DFT results

With r2SCAN+rVV10, we obtain for Ag4Au3Pd2 in #8 a density of 13.83 g/cm³, an energy above competing phases of 20 meV/atom, a cohesive energy of 3.76 eV/atom and a states at Fermi level of 0.28 per eV per atom.

With r2SCAN+U, we obtain for F4MnOSr in #11 a density of 4.56 g/cm³ and an energy above competing phases of 77 meV/atom.

Calculations on Y3P in Pnma with DFT (r2SCAN) yield a density of 4.63 g/cm³, an energy above competing phases of 73 meV/atom, a cohesive energy of 4.80 eV/atom and a states at Fermi level of 0.58 per eV per atom.

Calculations on Cu4RbSe3 in #123 with r2SCAN+rVV10 yield a density of 6.09 g/cm³, a cohesive energy of 3.63 eV/atom and a states at Fermi level of 0.37 per eV per atom.

With DFT (r2SCAN), we obtain for Ag2Hg2Na8S7 in #42 a density of 3.87 g/cm³ and a cohesive energy of 2.66 eV/atom.

With DFT (r2SCAN), we obtain for Fe5O8 in #2 a density of 5.18 g/cm³, an energy above competing phases of 47 meV/atom and a cohesive energy of 5.12 eV/atom.

Calculations on CrP in P-6m2 with DFT (r2SCAN) yield a density of 5.70 g/cm³, an energy above competing phases of 180 meV/atom, a cohesive energy of 3.83 eV/atom and a states at Fermi level of 0.47 per eV per atom. In the lab, CrP (Pnma) shows a density of 5.49 g/cm³ (X-ray).

With DFT (PBEsol), we obtain for alpha-W a density of 19.45 g/cm³, a mean distance to the nearest neighbour of 2.732 Å, a lattice constant a of 3.154 Å and a mean distance from the W site to its 8 nearest neighbours of 2.732 Å. As measured, it has a density of 19.3 g/cm³ (bulk) and a = 3.165 Å (α, bcc, 298 K).